Simulation summary

According to r2SCAN meta-GGA, B2 AlCe has a volume of the unit cell of 51.18 Å³, a number of atoms in the cell of 2 and a volume per atom of 25.59 Å³.